DFT results

Formula & Space group & Functional & Result \\
\hline
orthorhombic BiInSn$_{2}$Se$_{5}$ & No. 36 & r2SCAN + spin-orbit coupling & valence spin splitting 54 meV; conduction spin splitting 140 meV; conduction spin splitting coefficient α 1.4 eV Å \\
NaCuF2 & R-3m & r2SCAN + spin-orbit coupling & valence spin splitting 0.00 meV; valence spin splitting coefficient α 0.00 eV Å; conduction spin splitting 0.00 meV; conduction spin splitting coefficient α 0.00 eV Å \\
antimonselite (antimony selenide) & - & r2SCAN + spin-orbit coupling & valence spin splitting 0.00 meV; valence spin splitting coefficient α 0.00 eV Å; conduction spin splitting 0.00 meV; conduction spin splitting coefficient α 0.00 eV Å \\
triclinic Sn$_{2}$B$_{2}$O$_{5}$ & No. 1 & r2SCAN + spin-orbit coupling & valence spin splitting 7 meV; conduction spin splitting 0.00 meV; conduction spin splitting coefficient α 0.05 eV Å \\